Simulation summary

Ba3Y2O5Se (Pmm2) | r2SCAN | volume of the conventional unit cell (Z = 1) 223.9 Å³
pyrite-type cobalt ditelluride | r2SCAN | volume of the conventional unit cell (12 atoms) 259.2 Å³
CdMg3O4 (P-4m2) | r2SCAN | volume of the conventional unit cell 102.9 Å³ | number of atoms in the cell 8
Er3Pd2CuIn3 (P-62m) | r2SCAN | volume of the conventional unit cell (9 atoms) 186.8 Å³ | volume per atom 20.76 Å³
B1 calcium monotelluride | PBE+D3(BJ) | volume of the conventional unit cell (Z = 4) 249.3 Å³ | volume per atom 31.16 Å³
Cs12Cr5O16F7 (R3) | HSE06 | volume of the conventional unit cell (hexagonal axes) 2939 Å³ | number of atoms in the cell 120
Sr2PdSiC6 (P-6m2) | r2SCAN | volume of the conventional unit cell 149.2 Å³ | number of formula units Z 1
YNiGe (P63/mmc) | HSE06 | volume of the conventional unit cell 108.3 Å³ | number of formula units Z 2
B2NAs (Cm) | PET-OMat-S (machine-learned potential) | volume of the conventional unit cell 248.1 Å³ | number of formula units Z 6 | volume per atom 10.34 Å³
Ru3Sn7 (Im-3m) | rev-vdW-DF2 | volume of the conventional unit cell 836.4 Å³ | number of formula units Z 4
barium tellurite (BaTeO3) (P21/m) | HSEsol | volume of the conventional unit cell 180.2 Å³ | number of atoms in the cell 10 | volume per atom 18.02 Å³
Pb4H6Cl10Si4 (P-1) | PET-OMat-S+D3(BJ) (machine-learned potential) | volume of the conventional unit cell (Z = 1) 616.6 Å³ | volume per atom 25.69 Å³